Computed values

Ca2Mg2SiGe (Pmc21) / r²SCAN / cell volume V (12 atoms): 275.2 Å³ / volume per atom: 22.94 Å³
YMnGeO5 (P-1) / r²SCAN+U / cell volume V: 189.3 Å³ / number of formula units Z: 2 / volume per atom: 11.83 Å³
C12H6Se6 (C2/c) / LDA / cell volume V: 1347 Å³ / number of formula units Z: 4 / volume per atom: 14.04 Å³
TaRhGa (Pnma) / SevenNet-l3i5 (machine-learned potential) / cell volume V (12 atoms): 188.5 Å³
PtAs2 (Pa-3) / LDA / cell volume V: 210.0 Å³ / number of atoms in the cell: 12
Ta8Ni3Pt (I4/m) / PBEsol / cell volume V (48 atoms): 756.1 Å³
Zr2TiGeO8 (Pmmm) / r²SCAN+SOC / cell volume V: 137.9 Å³ / number of atoms in the cell: 12
VRh6In (P4/mmm) / r²SCAN+rVV10 / cell volume V (Z = 1): 113.0 Å³